Computed values

* orthorhombic Sc2YLaO6 (Pmn2_1, No. 31): HSE06 volume of the unit cell 254.9 Å³, number of formula units Z 2
* monoclinic ordered In0.25Ga0.5Al0.25As0.75P0.25 (Cm, No. 8): PBEsol volume of the unit cell (16 atoms) 373.2 Å³
* Li3Ag2O4 (C2/m): AM05 volume of the unit cell (Z = 2) 200.3 Å³, volume per atom 11.13 Å³
* monoclinic Ga3InBAs5 (Cm, No. 8): PBEsol volume of the unit cell (Z = 2) 430.8 Å³
* Mg2Si (Fm-3m): HSE06 volume of the unit cell (12 atoms) 254.5 Å³, volume per atom 21.21 Å³
* orthorhombic CuSe (Pmmn, No. 59): r2SCAN+rVV10 volume of the unit cell 72.80 Å³, number of atoms in the cell 4, volume per atom 18.20 Å³
* orthorhombic Al5Cu5Y2 (Pmmm, No. 47): r²SCAN volume of the unit cell 192.5 Å³, number of atoms in the cell 12
* Pb2ZrTiO6 (P4mm): SevenNet-l3i5 (machine-learned potential) volume of the unit cell (10 atoms) 143.5 Å³